Simulation summary

rhombohedral CaCdNi$_2$ (space group R-3m) by DFT (r2SCAN) (remark: without LO-TO splitting) => highest zone-center phonon frequency 245 cm⁻¹